{"formula": "TiAgF₅", "sg": "Immm", "case": "n-type carriers", "xc": "r²SCAN with spin–orbit coupling", "highest power factor over relaxation time (300 K) [×10¹⁰ W/(m K² s)]": 12, "highest power factor over relaxation time (600 K) [×10¹⁰ W/(m K² s)]": 23, "highest power factor over relaxation time (900 K) [×10¹⁰ W/(m K² s)]": 31}
{"formula": "YSe₂", "sg": "P2₁/c", "case": "valence-band holes", "xc": "HSE06 with spin–orbit coupling", "highest power factor over relaxation time (300 K) [×10¹⁰ W/(m K² s)]": 36, "highest power factor over relaxation time (600 K) [×10¹⁰ W/(m K² s)]": 68, "highest power factor over relaxation time (900 K) [×10¹⁰ W/(m K² s)]": 95}